Calculated properties

We ran PET-OMat-S (machine-learned potential) on tetragonal Sc₃AgIn₂ in P4/mmm, #123 and found that its cell volume V is 131.4 Å³, its number of formula units Z is 1 and its volume per atom is 21.90 Å³.
We ran DFT-PBE on hexagonal Fe₂P and found that its volume of the conventional unit cell is 99.90 Å³ and its number of formula units Z is 3.
We ran DFT-HSE06 on tetragonal MgHg₄Te₅ in I-4, #82 and found that its unit-cell volume is 699.8 Å³, its number of formula units Z is 2 and its volume per atom is 34.99 Å³.
When rhombohedral Cd₂Hg₂SeTe₃ in R3m, #160 is calculated with DFT-PBE, the conventional cell volume (hexagonal axes, 24 atoms) is 838.8 Å³.
When monoclinic Na₃BiO₄ in P2/c, #13 is calculated with DFT-r2SCAN, the cell volume (Z = 2) is 207.2 Å³ and the volume per atom is 12.95 Å³.
When orthorhombic InNbO₄ in Cmmm, #65 is calculated with DFT-PBE, the conventional cell volume (12 atoms) is 152.9 Å³ and the volume per atom is 12.74 Å³.
We ran SevenNet-l3i5 (machine-learned potential) on cubic AlGaBr₆ in Fm-3m, #225 and found that its unit cell volume (32 atoms) is 1115 Å³.
When monoclinic La₃Sc₂S₇ in C2/m, #12 is calculated with DFT-r2SCAN, the cell volume V is 563.8 Å³ and the number of atoms in the cell is 24.
We ran DFT-r2SCAN on BaLa2CoS5 in I4/mcm and found that its unit cell volume (Z = 4) is 867.2 Å³ and its volume per atom is 24.09 Å³.
When cubic Au₂In in Fd-3m, #227 is calculated with DFT-PBEsol, the cell volume (24 atoms) is 474.0 Å³.
When Hf4Ru5Li in P4/mmm is calculated with r²SCAN+SOC, the volume of the conventional unit cell is 160.2 Å³, the number of atoms in the cell is 10 and the volume per atom is 16.02 Å³.
When USn in R-3m is calculated with optB86b-vdW, the unit-cell volume (hexagonal axes) is 140.1 Å³ and the number of atoms in the cell is 6.
When hexagonal ZrTe in P-6m2, #187 is calculated with PET-OMAD-S (machine-learned potential), the cell volume (2 atoms) is 46.80 Å³.
We ran DFT-r2SCAN on Hf3TiO8 in P-43m and found that its unit cell volume is 128.6 Å³, its number of formula units Z is 1 and its volume per atom is 10.72 Å³.
When tetragonal KLaZrO₄ in P-42₁m, #113 is calculated with DFT-r2SCAN, the unit cell volume (Z = 4) is 449.7 Å³ and the volume per atom is 16.06 Å³.
We ran DFT (LDA) on SnPb2SiGe4 in Amm2 and found that its cell volume (16 atoms) is 422.1 Å³.